First-principles data

| crystal | space group | functional | Drude plasma energy ħΩ_p [eV] | Fermi velocity vF (rms) [×10⁵ m/s] | ρλ [×10⁻¹⁶ Ω m²] | lowest plasma frequency ωp [eV] | largest principal value of ωp [eV] | ρλ product along the best axis [×10⁻¹⁶ Ω m²] |
|---|---|---|---|---|---|---|---|---|
| Sc6MgAl2 | P42/mnm | DFT-r2SCAN | 1.93 | 2.02 | 29.3 | 1.77 | 2.00 | 27.9 |
| HfPdAg | I4mm | DFT-r2SCAN | 4.39 | 6.15 | 16.4 | 3.97 | 4.58 | 15.3 |
| Sc5Mg4Pt4 | I4/m | DFT-r2SCAN | 2.61 | 2.57 | 20.2 | 2.35 | 3.07 | 15.3 |
| Li3Cd2IrO6 | C2/m | DFT-r2SCAN | 1.01 | 1.87 | 94.5 | 0.05 | 1.43 | 48.4 |
| CuLa2Rh | No. 11 | DFT-r2SCAN | 3.86 | 4.35 | 15.3 | 3.31 | 4.33 | 12.3 |
| Pd8SbSn2 | No. 71 | DFT-r2SCAN | 4.43 | 5.73 | 15.9 | 3.95 | 4.70 | 14.1 |
| AgBa3Sr | No. 8 | DFT-r2SCAN | 1.32 | 2.15 | 68.2 | 1.14 | 1.51 | 51.2 |
| Mg8Pd2Zn | No. 12 | DFT-r2SCAN | 5.84 | 9.11 | 13.6 | 4.87 | 6.33 | 12.0 |